Calculated properties

formula  space group  system  functional  result
O5 S2 Sm2 Ti2  I4/mmm, #139  -  DFT-r2SCAN  mean polar LO phonon energy 66 meV
Ba5 N6 Ti2  P-1, #2  -  r2SCAN+SOC  thermoelectric power of the undoped crystal along its lowest-resistivity direction at 900 K -792 uV/K; intrinsic S at T = 900 K along the principal axis with the second-largest σ -747 uV/K; intrinsic S at T = 900 K along the principal axis with the smallest σ -640 uV/K
Ag1 Al1 Mg2 Te4  I-42m, #121  -  DFT-PBEsol  Debye temperature (elastic) 183.6 K
Hg1 Pb2 Sn2 Te5  Cm, #8  -  DFT-PBEsol  volume 31.7 Å³/atom
Cl1 O4 Pr1 S1  P2$_1$/c, #14  -  DFT-r2SCAN  avg. Bader vol. (Pr) 17.0 Å3; avg. Bader vol. (S) 3.4 Å3; avg. Bader vol. (Cl) 27.6 Å3; avg. Bader vol. (O) 14.6 Å3
In1 Mg1 Rh1 Zr1  F-43m, #216  Zr-site Hf (HfZr), 1/16 substitution  PET-MAD-S 1.6 (machine-learned potential)  energy of substitution 0.26 eV
Pt4 Rh1 Ta5  P4/mmm, #123  -  DFT-r2SCAN  modulus of rigidity 118 GPa; Young's modulus 308 GPa; transverse contraction ratio 0.31; density 18.5 g/cc; bulk modulus of elasticity 264 GPa; universal anisotropy index A^U 1.5
Hg3SSe2  Cc  -  Stillinger-Weber (force field)  shear modulus (VRH average) 20.43 GPa; Young's modulus (Voigt–Reuss–Hill average) 54.72 GPa; highest zone-center phonon frequency of the computed cell 336.9 cm⁻¹; ν$_{VRH}$ 0.339; longitudinal sound velocity v$_l$ (polycrystalline) 3.221 km/s; aggregate shear-wave velocity V$_S$ 1.589 km/s